r2SCAN gives rhombohedral CaF$_{6}$Sn [R$\bar{3}$, #148] a constant-volume heat capacity at 50 K of 44.8 J/(mol K), a constant-volume heat capacity at 100 K of 92.0 J/(mol K), a constant-volume heat capacity at 200 K of 144.0 J/(mol K), a constant-volume heat capacity at 298 K of 168.0 J/(mol K), a constant-volume heat capacity at 600 K of 190.4 J/(mol K) and a constant-volume heat capacity at 1000 K of 196.0 J/(mol K). r2SCAN gives triclinic Ag$_{6}$CaF$_{12}$ [P1, #1] a constant-volume heat capacity at 50 K of 154 J/(mol K), a constant-volume heat capacity at 100 K of 276 J/(mol K), a constant-volume heat capacity at 200 K of 390 J/(mol K), a constant-volume heat capacity at 298 K of 431 J/(mol K), a constant-volume heat capacity at 600 K of 462 J/(mol K) and a constant-volume heat capacity at 1000 K of 469 J/(mol K). r2SCAN+U predicts that cubic CsMnF3 [Pm-3m] has a constant-volume heat capacity at 50 K of 30.0 J/(mol K), a constant-volume heat capacity at 100 K of 71.0 J/(mol K), a constant-volume heat capacity at 200 K of 105.0 J/(mol K), a constant-volume heat capacity at 298 K of 115.0 J/(mol K), a constant-volume heat capacity at 600 K of 122.0 J/(mol K) and a constant-volume heat capacity at 1000 K of 124.0 J/(mol K). r2SCAN gives trigonal BaO$_{6}$TeTi [P$\bar{3}$1c, #163] a constant-volume heat capacity at 50 K of 34.2 J/(mol K), a constant-volume heat capacity at 100 K of 72.0 J/(mol K), a constant-volume heat capacity at 200 K of 131.4 J/(mol K), a constant-volume heat capacity at 298 K of 167.4 J/(mol K), a constant-volume heat capacity at 600 K of 206.1 J/(mol K) and a constant-volume heat capacity at 1000 K of 217.8 J/(mol K). r2SCAN+rVV10 gives tetragonal H$_{4}$IN [P4/nmm, #129] a constant-volume heat capacity at 50 K of 26.4 J/(mol K), a constant-volume heat capacity at 100 K of 45.0 J/(mol K), a constant-volume heat capacity at 200 K of 63.0 J/(mol K), a constant-volume heat capacity at 298 K of 70.2 J/(mol K), a constant-volume heat capacity at 600 K of 88.8 J/(mol K) and a constant-volume heat capacity at 1000 K of 109.2 J/(mol K). Experiment gives H4IN (rock-salt (B1), Fm-3m) a heat capacity of 81.7 J/(mol K) (298 K). r2SCAN+rVV10 gives CsBr3 [Pnma] a constant-volume heat capacity at 50 K of 64.8 J/(mol K), a constant-volume heat capacity at 100 K of 86.4 J/(mol K), a constant-volume heat capacity at 200 K of 96.0 J/(mol K), a constant-volume heat capacity at 298 K of 98.0 J/(mol K), a constant-volume heat capacity at 600 K of 99.2 J/(mol K) and a constant-volume heat capacity at 1000 K of 99.6 J/(mol K). r2SCAN gives zircon-type CaCrO$_{4}$ a constant-volume heat capacity at 50 K of 19.2 J/(mol K), a constant-volume heat capacity at 100 K of 51.6 J/(mol K), a constant-volume heat capacity at 200 K of 89.4 J/(mol K), a constant-volume heat capacity at 298 K of 109.2 J/(mol K), a constant-volume heat capacity at 600 K of 134.4 J/(mol K) and a constant-volume heat capacity at 1000 K of 143.4 J/(mol K). r2SCAN+rVV10 predicts that hexagonal AsBaLi [P$\bar{6}$m2, #187] has a constant-volume heat capacity at 50 K of 28.5 J/(mol K), a constant-volume heat capacity at 100 K of 46.8 J/(mol K), a constant-volume heat capacity at 200 K of 63.0 J/(mol K), a constant-volume heat capacity at 298 K of 68.7 J/(mol K), a constant-volume heat capacity at 600 K of 73.2 J/(mol K) and a constant-volume heat capacity at 1000 K of 74.1 J/(mol K).